Computed values

Compound	Symmetry	Case	Functional	Remark	Result
AlInSb2	P-4m2, No. 115	-	LAK	-	volume per atom 34.0 A^3/atom
C3N3RuSr3	P63/m, No. 176	-	r²SCAN	-	ratio of bulk modulus to shear modulus 3.83; longitudinal wave speed c_L 4.61 km s⁻¹; shear sound velocity 2.03 km s⁻¹; average speed of sound 2.29 km s⁻¹; Debye temperature θ_D 257 K; minimum lattice contribution to the thermal conductivity 0.69 W/(m·K)
SrCuMnSe3	P21/m	(010) surface, 3.9 Å film	r²SCAN	-	surface EA 5.00 eV
crystalline Pd on an Al2O3 substrate, with 7 O/nm² at the interface	-	-	r²SCAN	a learned potential made the glass	electrode work function (WF) after interface cleavage 5.989 eV; work of separation with slabs frozen at the interface geometry 1.751 J/m2